- CaGdAu₂Ge₂ (calcium gadolinium gold germanide) (No. 156): r²SCAN net magnetic moment 0.00 μB per formula unit